According to r2SCAN, BaIn2 (space group P63/mmc, no. 194) has a unit cell volume of 199.1 Å³ and a number of atoms in the cell of 6.